DFT results

Formula & Space group & Case & Functional & Exchange splitting of the conduction band minimum from G0W0 on top of r2SCAN [eV] & Exchange splitting of the valence band maximum from G₀W₀ on top of r²SCAN [eV] \\
\hline
orthorhombic V2F7 & Imma & start: r²SCAN & G₀W₀@r2SCAN & 0.22 & 0.92 \\
InVO3 & Pnma & start: r²SCAN & G₀W₀@r2SCAN & 0.00 & 0.00 \\